Computed values

CaNi3Zn2 (P6/mmm, hexagonal) by DFT (r2SCAN) => volume of the unit cell 87.24 Å³, number of atoms in the cell 6, volume per atom 14.54 Å³
LiGaH4 (P3_121, trigonal) by DFT (r2SCAN) => volume of the unit cell (18 atoms) 226.6 Å³
Co2SiP (P2_1/c, monoclinic) by DFT (r2SCAN) => volume of the unit cell (16 atoms) 180.8 Å³
Fe2CrO4F2 (P4_2/mnm, tetragonal) by r2SCAN+rVV10 => volume of the unit cell (Z = 2) 181.1 Å³
Ti33N40 (P4/m, tetragonal) by OFR2 => volume of the unit cell 727.8 Å³, number of formula units Z 1
rock-salt PbSe by LDA+SOC => volume of the unit cell (8 atoms) 220.2 Å³
Y3PdZn2 (P-3m1, trigonal) by DFT-LDA => volume of the unit cell (Z = 1) 124.1 Å³
D03 Mn3Si by DFT (PBEsol) (remark: doubtful) => volume of the unit cell 172.4 Å³, number of atoms in the cell 16
Sb4Ga3As7 (R3m) by MACE-MPA-0 (machine-learned potential) => volume of the unit cell (hexagonal axes) 1256 Å³, number of atoms in the cell 42, volume per atom 29.91 Å³
Li2Ni2F7 (Ima2, orthorhombic) by PBE+U => volume of the unit cell (44 atoms) 524.5 Å³
V2CGe MAX phase by DFT (PBEsol) => volume of the unit cell 92.24 Å³, number of formula units Z 2
Ca3Ga2O6 (R-3c, rhombohedral) by hybrid DFT (HSE06) => volume of the unit cell (hexagonal axes, 66 atoms) 920.2 Å³, volume per atom 13.94 Å³